Simulation summary

Task: estimate the r²SCAN result for rhombohedral MgTeF6 [R-3].
Answer: mean Mg Bader volume 4.5 Å3, mean Te Bader volume 13.0 Å3 and mean F Bader volume 16.0 Å3